Task: estimate the HSE06 result for Pd4Se (P-421c) (-3% biaxial strain in the (001) plane).
Answer: volume per atom 15 Å3/atom

Task: estimate the r2SCAN+rVV10 result for Al1 Cu1 Hg3 O5 (No. 4).
Answer: density 8.88 g cm⁻³, energy relative to competing phases 30 meV atom⁻¹ and cohesive energy (E$_{coh}$) 3.63 eV atom⁻¹

Q: What does r²SCAN give for spinel cadmium indium sulfide (at T = 300 K)?
A: The heat-carrier mean free path (median) is 160 nm, the median velocity of the phonons responsible for heat conduction is 2.6 km/s and the τ$_{median}$ of heat-conducting phonons is 69 ps.

Task: estimate the HSE06+BSE result for Cu1 Na5 O2 Te1 (No. 123) (under +2.4% shear between [100] and [001]).
Answer: electron–hole binding energy of the lowest direct excitonic state 1.675 eV

Q: What does r2SCAN+rVV10 give for F14 O10 Re4 Xe3 (No. 2)?
A: The volume per atom is 16 Å3/atom.

Task: estimate the r2SCAN+rVV10 result for C8H24Ge2InP (P-1).
Answer: electric field gradient V$_{zz}$ at In -26.0 ×10²¹ V/m², quadrupole asymmetry parameter for indium 0.85, abs(C$_{Q}$) for In 485 MHz, highest NQR transition frequency for In 75.9 MHz, electric field gradient V$_{zz}$ at P -3.94 ×10²¹ V/m² and quadrupole asymmetry parameter for phosphorus 0.90

Task: estimate the r2SCAN+rVV10 result for La2O3-HfO2-Al2O3 glass (33.3 mol% HfO2 and 15.8 mol% Al2O3, balance La2O3) (remark: a learned potential made the glass).
Answer: density 6.441 g cm⁻³, E 92.049 GPa, average cation CN 6.154, mean bond length ⟨d⟩ 2.319 angstrom and formation energy per atom -3.658 eV atom⁻¹

Q: What does r2SCAN+U give for Li2MnF6 (P42/mnm)?
A: The K$_{0}$ is 59 GPa.

Task: estimate the r²SCAN result for SrMg9Zn3 (C2/m).
Answer: modulus of rigidity 28.4 GPa, E 69.7 GPa, negative ratio of transverse to axial strain 0.23, density 2.95 g cm⁻³, bulk modulus under hydrostatic loading 42.4 GPa and A$_{U}$ 0.29

Q: What does r2SCAN+U+rVV10 give for a (001) slab of Cu1 Na2 O8 S2 (No. 2)?
A: The surface IP is 6.8 eV.

Task: estimate the GGA-PBEsol result for Zr2CO (R-3m) (at 4 GPa).
Answer: volume per atom 12 Å3/atom

Q: What does r²SCAN give for Au2 Ca3 Ge1 (No. 65)?
A: The closest Ca–Ge contact distance is 3.11 angstrom and the closest Ca–Au contact distance is 3.12 angstrom.

Q: What does HSEsol give for As2 Ir2 Rb1 (No. 139)?
A: The calculated bandgap is 0.0 eV.

Task: estimate the r²SCAN result for Ca1 Ge1 Sr1 (No. 62).
Answer: electron DOS mass m$_{de}$ 0.41 m0, effective density of states at the conduction band edge at room temperature 6.5e+18 per cm³, energy of the next conduction band above the lowest one 0.64 eV, effective mass (holes) 0.72 m0, m$_{h}$* (DOS) 1.9 m0 and hole effective density of states (Nv) at room temperature 6.6e+19 per cm³

Q: What does vdW-DF-C09 give for InAlPSb (R3m) (-3.6% biaxial strain in the (0001) plane, other dimensions held)?
A: The N(E) within ~0.2 eV of E$_{F}$ is 0.128 states/eV per atom.

Task: estimate the r2SCAN with HSE06 band edges result for a crystalline W$_{3}$TaC$_{4}$/a-Al$_{2}$O$_{3}$ gate stack, with 7 O/nm² at the interface (remark: a learned potential made the glass; doubtful).
Answer: Schottky barrier to the valence band 3.824 eV